First-principles data

Formula, Symmetry, Theory, Magnetization allowing for noncollinear spins [T], Energy of the FM state above the lowest magnetic order (collinear or noncollinear) [meV per magnetic atom]
CuFeO2, R-3, r2SCAN+U, 0.00, 191